Simulation summary

With DFT-PBEsol, we obtain for Zn3V (Pm-3m, cubic) a unit cell volume of 52.95 Å³ and a number of formula units Z of 1.
With r2SCAN+rVV10, we obtain for LuO2H2Cl (P2_1/m, monoclinic) a unit-cell volume of 134.9 Å³ and a number of formula units Z of 2.
With DFT (LDA), we obtain for Pt4Co4Al (I4/mmm) a conventional cell volume (18 atoms) of 226.3 Å³.
Calculations on KNO (P-1) with DFT-r2SCAN yield a cell volume of 94.80 Å³ and a number of formula units Z of 2.
Calculations on Mo5Zr2Ta (I4/mmm, tetragonal) with HISS yield a volume of the conventional unit cell (16 atoms) of 273.2 Å³ and a volume per atom of 17.07 Å³.
With r2SCAN+rVV10, we obtain for CuSbTe (Pnma, orthorhombic) a unit cell volume (Z = 4) of 335.4 Å³.
With PBE+D3(BJ), we obtain for Ti3NaSe6 (P-3m1, trigonal) a cell volume V of 204.1 Å³ and a number of atoms in the cell of 10.
With DFT-r2SCAN, we obtain for Cd2HgMg2S4Se (Imm2) a unit cell volume of 402.7 Å³ and a number of atoms in the cell of 20.